First-principles data

Task: estimate the r2SCAN+rVV10 with HSE06 band edges result for hexagonal Si3N4(11-20)/BaMoO4(101).
Answer: valence band offset of the film with respect to the substrate 2.50 eV and conduction band offset of the film with respect to the substrate 2.77 eV

Q: What does r2SCAN give for Sc2Mn4Al3C3 in C2/c, monoclinic?
A: The calculated energy band gap is 0.0 eV.

Task: estimate the r2SCAN result for HfAu9 in C2/m, monoclinic.
Answer: elastic stiffness constant C44 33.6 GPa, elastic stiffness constant C55 23.7 GPa, elastic stiffness constant C66 49.7 GPa, elastic stiffness constant C15 -1.8 GPa, elastic stiffness constant C25 0.4 GPa and elastic stiffness constant C35 12.6 GPa

Task: estimate the r2SCAN result for BaSrPtO3 in C2/m.
Answer: elastic stiffness constant C11 214 GPa, elastic stiffness constant C12 58.1 GPa, elastic stiffness constant C13 65.2 GPa, elastic stiffness constant C22 283 GPa, elastic stiffness constant C23 59.2 GPa and elastic stiffness constant C33 132 GPa

Q: What does r2SCAN+rVV10 give for KEuPS4 in P2_1/m, monoclinic?
A: The electron DOS effective mass is 0.90 m0, the conduction-band effective DOS at 300 K is 2.1e+19 per cm³, the CB1–CB2 separation within the CBM spin channel is 0.31 eV, the opposite-spin CB edge relative to the overall CB minimum is 0.01 eV, the hole DOS mass m_dh is 16 m0 and the N_V (300 K) is 1.6e+21 per cm³.

Task: estimate the PBEsol+DMFT result for Ta6NiPt3 in Amm2, orthorhombic (-1.5% biaxial strain in the (100) plane).
Answer: maximum PM-phase persistent d-shell moment 0.064 μB, max. instantaneous d moment 1.030 μB and quasiparticle mass enhancement 1.043

Task: estimate the r2SCAN result for AlGe14P in Pm, monoclinic.
Answer: crystal density 4.94 g/cc and cohesive energy E_c 3.89 eV atom⁻¹

Task: estimate the r2SCAN result for Zr5GaSb2 in I4/mcm, tetragonal.
Answer: unscreened plasma frequency 2.80 eV, rms band velocity at the Fermi level 3.56 ×10⁵ m/s, ρ_0 × λ 24.2 ×10⁻¹⁶ Ω m², minimum plasma frequency 1.99 eV, largest intraband plasma frequency 3.94 eV and ρλ product along the best axis 13.5 ×10⁻¹⁶ Ω m²

Q: What does r2SCAN with HSE06's shift give for a-Si0.53Zn0.36Zr0.11Ox (remark: a learned potential made the glass)?
A: The calculated Tauc gap is 5.200 eV and the n(633 nm) is 1.683.

Task: estimate the r2SCAN result for Dy2Cd3 in Cmcm, orthorhombic (remark: 4f moments left out; the magnetic order is undecided).
Answer: largest site-resolved magnetic moment 0.20 μB, saturation magnetization 0.00 T, magnitude of the spin polarisation of the Fermi-level density of states 0.00 % and E(lowest non-FM order) − E(FM) -1 meV per magnetic atom

Q: What does r2SCAN+U+rVV10 give for KCuHgCl5 in C2/c?
A: The calculated energy band gap is 0.9 eV.

Task: estimate the r2SCAN+U result for MgMnO3 in Pnma, orthorhombic (at 300 K).
Answer: median free path ℓ of the phonons that carry heat 33 nm, median v_g of heat-carrying phonons 4.6 km s⁻¹ and median lifetime of heat-carrying phonons 6.1 ps

Q: What does r2SCAN with HSE06 band edges give for interstitial S in Y3GaS6 in Cmc21 (in the growth that favours it most)?
A: The defect formation energy ΔH_D,q (q = +2, E_F = E_V) is -0.33 eV, the defect formation energy ΔH_D,q (q = +1, E_F = E_V) is 0.78 eV, the defect formation energy ΔH_D,q (q = 0, E_F = E_V) is 1.26 eV, the defect formation energy ΔH_D,q (q = -1, E_F = E_V) is 3.85 eV and the defect formation energy ΔH_D,q (q = -2, E_F = E_V) is 5.75 eV.

Q: What does r2SCAN+rVV10 give for TiAl(101)/C(0001) (graphite type)?
A: The film–substrate separation is 2.32 Å.

Q: What does r2SCAN+rVV10 give for CaMg2Sb2(0001)/SrBi2Ta2O9(100)?
A: The work of separation (WoS) is 1.28 J m⁻², the shortest nearest-neighbor distance across the interface is 1.96 Å and the interface dipole Δ is -0.43 eV.

Task: estimate the r2SCAN result for PdTe2 in Pa-3, cubic.
Answer: optical absorption per unit volume of a small spherical particle in water between 400 and 700 nm 18 μm²/μm³ and optical absorption per unit volume of a small spherical particle in water between 700 and 1350 nm 5.2 μm²/μm³

Q: What does r2SCAN+rVV10 give for 2H-MoTe2 in P63/mmc?
A: The interlayer sliding barrier is 3.80 meV/Å² and the sliding energy barrier (higher value if there are two interlayer gaps) is 3.80 meV/Å².

Q: What does r2SCAN give for NaBa4Sb3O12 in Im-3m?
A: The bulk modulus divided by modulus of rigidity is 1.52, the compressional wave velocity is 5.85 km s⁻¹, the transverse wave speed c_T is 3.47 km s⁻¹, the mean sound velocity v_m is 3.84 km s⁻¹, the Debye temperature (Θ_D) is 471 K and the κ_min is 1.2 W m-1 K-1.

Q: What does r2SCAN with spin–orbit coupling give for MoFeRhPt in I-4m2, tetragonal?
A: The Pt orbital moment for magnetization along the a axis is 0.014 μB.

Task: estimate the r2SCAN+rVV10+SOC result for CaCu4Al7Pb in C2, monoclinic (close pair) (remark: doubtful: it includes the strain energy of another functional's geometry).
Answer: pair interaction energy (negative = attractive) 0.038 eV

Q: What does r2SCAN+D3(BJ) give for Sb2N4Se3S in Cm, monoclinic?
A: The formation energy from the elements is -0.1 eV atom⁻¹.

Task: estimate the PBEsol result for the neutral point defect V_Hf (6-fold site) in Hf5IrGa2 in Fmmm, orthorhombic (32-atom cell, from the pure elements).
Answer: formation energy 2.8 eV

Q: What does LDA give for La2NiAs2 in I4/mmm, tetragonal?
A: The lowest optical phonon frequency at Γ (imaginary shown as negative) is 45.14 cm-1.

Q: What does r2SCAN with HSE06 band edges give for the point defect Mg_Al in InAlN2 in Pna2_1, orthorhombic (remark: further charges may be stable)?
A: The (−/0) charge transition level above the VBM is 0.71 eV and the (−/0) charge transition level below the CBM is 2.06 eV.